Computed values

## AuInAg2 (space group P4mm)
r2SCAN-L results
unit cell volume: 77.51 Å³
number of atoms in the cell: 4

## ZnAl2SnN4 (space group Pm, No. 6)
DFT-PBEsol results
unit cell volume (8 atoms): 95.35 Å³

## MgMnSeTe (space group Pmm2, No. 25)
DFT-PBEsol results
remark: not the ground state
unit cell volume: 113.4 Å³
number of formula units Z: 1
volume per atom: 28.35 Å³

## BaCaZnSb2 (space group Cmc21, No. 36)
r2SCAN+rVV10 results
cell volume V (Z = 4): 622.0 Å³
volume per atom: 31.10 Å³